HSE06 hybrid DFT run on LiYZn2Ge2 in P-3m1 finished: calculated bandgap energy = 0.00 eV
r2SCAN meta-GGA run on orthorhombic SnZn2GeN4 in Pmn21 finished: ΔE_hull = 11 meV/atom, E_coh per atom = 3.86 eV atom⁻¹, density = 6.36 g/cc, E_form (SOC) = -0.199 eV atom⁻¹
r2SCAN+rVV10 with HSE06 band edges run on h-boron nitride in P63/mmc, point defect As_i finished: (+1/+2) level relative to the valence band maximum = 0.50 eV, (+1/+2) level's depth below the conduction band minimum = 5.02 eV, (0/+1) level relative to the valence band maximum = 2.27 eV, (0/+1) level's depth below the conduction band minimum = 3.25 eV, (-1/0) level relative to the valence band maximum = 3.21 eV, (-1/0) level's depth below the conduction band minimum = 2.31 eV
strained cells' stresses (r2SCAN) run on BaCdPbP2 in R-3m, temperature: 600, bands: hse06, carriers: holes, doping: 19 finished: longitudinal elastic stiffness given to AMSET = 74 GPa
r2SCAN with HSE06 band edges run on monoclinic hexaindium heptasulfide in P21/m, point defect P_S, 2e (0.24, 0.25, 0.23), under optimal growth conditions for forming this defect (remark: further charges may be stable) finished: ΔE_f(q = +3) with the Fermi energy at the VBM = 0.05 eV, ΔE_f(q = +2) with the Fermi energy at the VBM = 0.38 eV, ΔE_f(q = +1) with the Fermi energy at the VBM = 1.12 eV, ΔE_f(q = 0) with the Fermi energy at the VBM = 0.81 eV, ΔE_f(q = -1) with the Fermi energy at the VBM = 0.99 eV
r2SCAN meta-GGA run on SmSF in P4/nmm finished: root-mean-square displacement of Sm along one axis at 0 K = 0.032 Å, root-mean-square displacement of S along one axis at 0 K = 0.048 Å, root-mean-square displacement of F along one axis at 0 K = 0.059 Å
HSE06 hybrid DFT run on (10-1)-oriented M'-yttrium tantalate surface, O-terminated, with O and YTa beneath, from the bulk band edges finished: E_vac − E_CBM = 2.38 eV
DFT (PBEsol) run on La4SnPbO10 in P2/m, +3% uniaxial strain along [010] finished: electron effective mass = 0.37 mₑ
r2SCAN meta-GGA run on tetragonal Sn2Mg2Y in P4/mmm finished: bandwidth of hyperbolic dispersion = 0.00 eV, average interband ε₂ between 800 and 2500 nm = 27
r2SCAN meta-GGA run on tetragonal Al7GaBa2 in P-4m2 finished: Ba-site V_zz = 2.84 ×10²¹ V/m², η_Q(Ba) = 0.29, magnitude of the Ba quadrupole coupling constant = 16.2 MHz, highest nuclear quadrupole resonance frequency of barium = 8.22 MHz, Ga-site V_zz = -6.55 ×10²¹ V/m², η_Q(Ga) = 0.00
r2SCAN+rVV10 with HSE06 band edges run on tetragonal ZnCdTe2 in I-42d, point defect V_Te, growth conditions giving the lowest defect formation energy finished: ΔE_f(q = +2) with the Fermi energy at the VBM = 0.46 eV, ΔE_f(q = +1) with the Fermi energy at the VBM = 1.54 eV, ΔE_f(q = 0) with the Fermi energy at the VBM = 1.79 eV, ΔE_f(q = -1) with the Fermi energy at the VBM = 3.60 eV, ΔE_f(q = -2) with the Fermi energy at the VBM = 5.01 eV, ΔE_f(q = -3) with the Fermi energy at the VBM = 7.60 eV
r2SCAN meta-GGA run on trigonal AuNiGe2 in P-3m1 finished: elastic modulus c11 = 170 GPa, elastic modulus c12 = 103 GPa, elastic modulus c13 = 98.1 GPa, elastic modulus c33 = 218 GPa, elastic modulus c44 = 43.2 GPa, elastic modulus c14 = 9.2 GPa
r2SCAN meta-GGA run on cubic RuAlSr2O6 in Fm-3m, 300 K finished: median mean free path of heat carriers = 7.1 nm, median velocity of the phonons responsible for heat conduction = 3.6 km/s, median relaxation time τ of the heat carriers = 2.6 ps
DFT (PBEsol) run on (010)-oriented monoclinic YLa5Sb6 surface in C2/m, 6.8 Å thick layer (remark: doubtful) finished: average DOS within approximately ±0.2 eV of the Fermi level = 0.525 states/eV per atom
r2SCAN meta-GGA run on cubic InPtNiTi in F-43m finished: unscreened free-carrier plasma energy ħω_p = 3.93 eV, first (lowest) plasmon energy = 13.60 eV, α_s (opaque sample) = 47 %, visible light transmittance of a 10 nm film = 24 %, average interband ε₂ between 800 and 2500 nm = 29
the Bethe-Salpeter equation (on r2SCAN's bands) run on rhombohedral Lu4Ba3O9 in R3 finished: BSE-calculated electron–hole binding energy of the lowest-lying spin-singlet exciton = 0.497 eV, singlet–triplet energy gap ΔE_ST = 16.9 meV, polarization-maximized oscillator strength of the lowest bright excitonic transition = 1.0 per nm³, total oscillator strength f_tot of the first bright exciton = 0.329 per nm³, energy of the first non-dark singlet exciton relative to the lowest singlet = 79 meV, energy offset ΔE of the lowest optically bright exciton from the lowest singlet state = 79 meV
r2SCAN+rVV10 shifted to the HSE06 gap run on orthorhombic niobium oxytrifluoride in Aem2 finished: long-wavelength limit of the optical refractive index n_∞ = 1.84, ε_inf = 3.40, index of refraction at 589 nm = 1.89, Δn(λ → ∞) = 0.109, Δn at 589 nm = 0.140, Abbe number V_d = 28
r2SCAN+rVV10 run on Rb2AsI5 in I4mm finished: electron effective mass = 0.55 mₑ
r2SCAN meta-GGA run on orthorhombic Ru2YCP in Cmcm finished: pressure coefficient of the highest zone-center phonon frequency = 4.50 cm⁻¹ per GPa, mode Grüneisen parameter of the highest-frequency zone-center phonon = 0.99, pressure-induced shift rate of the highest-frequency Raman peak = 3.96 cm⁻¹ per GPa, minimum Grüneisen parameter of zone-center modes above 50 cm⁻¹ = 0.59, hydrostatic bulk modulus = 201 GPa
DFT (PBEsol) run on Li5HCl4 in I4/mmm, +2% uniaxial strain along [110], other dimensions held finished: calculated bandgap energy = 4.50 eV
r2SCAN meta-GGA run on orthorhombic AlGa5La2 in Amm2 finished: lightness in the CIE L*a*b* color space = 84, colour parameter a* = 2, CIE b* = 4, CIELAB chroma = 5
r2SCAN meta-GGA run on Ca3HfZr2N6 in C2/m finished: nearest-neighbour Hf–N distance = 2.24 Å, nearest-neighbour Zr–N distance = 2.25 Å, nearest-neighbour Ca–N distance = 2.48 Å
r2SCAN+rVV10 run on orthorhombic SiO4S in Pna21 finished: density = 2.50 g/cc, E_hull (compound itself excluded from the hull) = 96 meV/atom, E_coh per atom = 5.15 eV atom⁻¹
rMS-RPBEl run on TiNi2Al5 in P2/m finished: V/N = 14.3 Å3/atom
r2SCAN meta-GGA run on Ba2AcNbO6 in R-3 finished: electron effective mass in the ab plane = 0.97 mₑ, electron effective mass along [001] = 0.92 mₑ
r2SCAN meta-GGA run on tetragonal Zn5Cu4Fe in P4/mmm finished: average Bader charge of Fe = 0.13 e, average Bader charge of Cu = -0.16 e, average Bader charge of Zn = 0.10 e
r2SCAN meta-GGA run on Y4PdAu3 in Pmm2, (001) surface, ending in Y over Au finished: work function Φ = 3.29 eV
RPA@PBEsol run on monoclinic MnFe3 in P2/m (remark: doubtful: it includes the strain energy of another functional's geometry) finished: formation energy from the elements = 0.05 eV atom⁻¹
r2SCAN+rVV10 with HSE06 band edges run on Zn3TeSe2 in Cc, Se on Zn's site, site 4a at 0.03 0.41 0.02, in the growth that favours it most finished: ΔH_f (E_F = E_VBM + E_g/2) = 2.72 eV
HSE06 hybrid DFT run on cubic SnZnRu4Ta2 in Fd-3m finished: formation energy from the elements = -0.66 eV atom⁻¹
r2SCAN meta-GGA run on monoclinic BiCuHf3 in C2/m finished: V/N = 21.1 Å3/atom
r2SCAN meta-GGA run on Ca4Ga2Ge5 in P2/m finished: unscreened free-carrier plasma energy ħω_p = 3.47 eV, minimum unscreened ħω_p over polarizations = 3.19 eV, first (lowest) plasmon energy = 13.43 eV, α_s (opaque sample) = 49 %, visible light transmittance of a 10 nm film = 24 %, bandwidth of hyperbolic dispersion = 0.00 eV